Li3Sc4Ni4Zn3Sb7 (Imm2) (gap: HSE06, wavelength: 193, thickness: 500) was studied in an independent-particle absorption spectrum (r2SCAN, shifted to HSE06's gap), where its calculated optical absorption edge minus bandgap equals 0.56 eV, its refractive index n (λ = 193 nm) equals 1.29 and its birefringence value (Δn) at λ = 193 nm equals 0.251. NaGaTeO5 (C2/c) (gap: HSE06, wavelength: 589, thickness: 500) was studied in an independent-particle absorption spectrum (r2SCAN, shifted to HSE06's gap), where its calculated optical absorption edge minus bandgap equals 0.67 eV, its refractive index n (λ = 589 nm) equals 1.81 and its birefringence value (Δn) at λ = 589 nm equals 0.013. Within an independent-particle absorption spectrum (r2SCAN, shifted to G0W0's gap), KSi3As3 (Pbam) is found to have a calculated optical absorption edge minus bandgap of 0.06 eV, a birefringence value (Δn) at λ = 589 nm of 0.339 and a refractive index n (λ = 589 nm) of 3.03.